- Cu6ScO8Cl (Fm-3m, no. 225): DFT (r2SCAN) formation energy -1.28 eV per atom
- HgZn38PtTe40 (Pm, no. 6): r2SCAN+rVV10 formation energy -0.50 eV per atom
- Pb3SeTe2 (C2/c, no. 15): mBEEF (remark: doubtful: it includes the strain energy of another functional's geometry) formation energy -0.44 eV per atom
- Li2Fe3F8 (P-1, no. 2): hybrid DFT (HSE06) formation energy -2.72 eV per atom
- sodium hexahydroxostannate(IV) (R-3, no. 148): r2SCAN+rVV10 formation energy -1.46 eV per atom
- lithium gallium oxide (Pna21, no. 33): r2SCANh formation energy -2.24 eV per atom
- Zn2Cd2SeTe3 (R3m, no. 160), superlattice period 2 + 2: MACE-MPA-0 (machine-learned potential) formation energy -0.52 eV per atom
- HgTl4P4Te (R3m): DFT (r2SCAN) formation energy 0.09 eV per atom
- tetragonal dimanganese boride (I4/mcm, no. 140): DFT (r2SCAN) formation energy -0.27 eV per atom; vs measured: formation enthalpy -91.6 kJ/mol (tetragonal, 298 K)
- ScNi4Cu (F-43m, no. 216): hybrid DFT (HSE06) (remark: doubtful: it includes the strain energy of another functional's geometry) formation energy -0.24 eV per atom
- Zr2Fe12P7 (P-6): DFT (r2SCAN) formation energy -0.56 eV per atom
- Ti2MoWS2Te6 (Cm, no. 8): rVV10 formation energy -0.51 eV per atom
- PdH (Fm-3m): optB88-vdW formation energy -0.01 eV per atom
- NpAsP (P4/nmm): DFT (r2SCAN) formation energy -0.99 eV per atom
- K2PaOs3O12 (R-3m, no. 166): DFT (r2SCAN) formation energy -1.80 eV per atom
- CsGe2VBr8 (P-3, no. 147): r2SCAN+U+rVV10 formation energy -0.97 eV per atom
- Ba4Cr2WMoO12 (R-3m, no. 166): r2SCAN+U formation energy -2.75 eV per atom
- CuCrO4 (P-1): r2SCAN+U+rVV10 formation energy -1.32 eV per atom
- Sr3CaPt6Zn2 (R3m): DFT (PBEsol) formation energy -0.80 eV per atom
- Ba2YGeS5 (Cmc21, no. 36): r2SCAN+rVV10 formation energy -1.92 eV per atom
- SnTc2O6 (P42/mnm, no. 136): hybrid DFT (HSE06) formation energy -1.60 eV per atom
- Ti4VN4 (I4/m): DFT (PBEsol) formation energy -1.72 eV per atom
- WRe2O8 (P-3m1, no. 164): r2SCAN+rVV10 (remark: doubtful) formation energy -1.67 eV per atom
- antiperovskite Sc3InC (Pm-3m): DFT (PBEsol) formation energy -0.73 eV per atom
- Li3MnV(P2O7)2 (P1): r2SCAN+U formation energy -2.56 eV per atom
- Zn2CoCl6 (C2/c, no. 15): r2SCAN+U+rVV10 formation energy -1.21 eV per atom
- Li2PbS3 (Imm2, no. 44): LAK (remark: doubtful: it includes the strain energy of another functional's geometry) formation energy -0.91 eV per atom
- Sc5PdIn4 (P4/mmm): DFT (r2SCAN) formation energy -0.62 eV per atom
- YZrZn2 (P4/mmm): DFT (r2SCAN) formation energy -0.29 eV per atom
- SrCa2Cu (P4mm, no. 99): hybrid DFT (HSE06) (remark: doubtful: it includes the strain energy of another functional's geometry) formation energy 0.03 eV per atom
- Y2Be2SiO7 (P-421m): DFT (r2SCAN) formation energy -3.45 eV per atom
- Bi1.467As0.533Te3 (R-3m, no. 166), random solid solution: r2SCAN+rVV10 formation energy -0.18 eV per atom